{"compound": "PrPd4Sb2", "space_group": "P42/mnm", "system": "(111) surface", "method": "r2SCAN", "specific surface energy [J/m²]": 1.1}
{"compound": "Hf2Pt", "space_group": "#139", "method": "r2SCAN", "remark": "metallic, and in good metals electrons carry most of the heat", "bulk/shear modulus ratio": 2.43, "compressional wave velocity [km/s]": 3.96, "shear-wave speed c_s [km/s]": 2.04, "average speed of sound [km/s]": 2.28, "Debye characteristic temperature [K]": 254, "κ_min [W/(m·K)]": 0.62}
{"compound": "Cd3O2Cl2", "space_group": "P21/c", "method": "r2SCAN", "highest polar longitudinal optical phonon frequency [cm⁻¹]": 546}
{"compound": "Ba2Nb4O9Ta", "space_group": "#123", "method": "r2SCAN", "400–700 nm absorption cross section per volume of a sphere in water in the small-particle limit [μm²/μm³]": 19, "700–1350 nm absorption cross section per volume of a sphere in water in the small-particle limit [μm²/μm³]": 8.3}
{"compound": "CoU2O6", "space_group": "P321", "method": "HSE06", "largest magnitude of the magnetisation integrated over one Co-centred atomic sphere [μ_B]": 2.63, "largest magnitude of the magnetisation integrated over one U-centred atomic sphere [μ_B]": 0.92}
{"compound": "MnPS3", "space_group": "#12", "system": "T = 600 K", "method": "r2SCAN+rVV10", "lattice thermal conductivity κ_L of an individual 100 nm crystallite along the a axis [W/(m·K)]": 2.5, "lattice thermal conductivity κ_L of an individual 100 nm crystallite along the b axis [W/(m·K)]": 2.4, "intragranular κ_lat along the c axis (grain size 100 nm) [W/(m·K)]": 0.80}
{"compound": "AgAsGeO5", "space_group": "#15", "method": "r2SCAN", "bulk/shear modulus ratio": 2.96, "compressional wave velocity [km/s]": 5.65, "shear-wave speed c_s [km/s]": 2.73, "average speed of sound [km/s]": 3.06, "Debye characteristic temperature [K]": 404, "κ_min [W/(m·K)]": 1.2}
{"compound": "monoclinic O2Zr", "system": "La–F complex (LaZr–FO)", "method": "HSE06", "binding energy E_b (E_F at midgap, positive means attraction) [eV]": 0.47, "binding energy E_b (E_F at the CBM, positive means attraction) [eV]": 0.33, "binding energy E_b (neutral defects, positive means attraction) [eV]": 4.80}